First-principles data

Al$_{4}$IrSi$_{2}$Sr(001) slab (space group P4/mmm, tetragonal) | r2SCAN | ΔE_F* (r2SCAN): -1.356 eV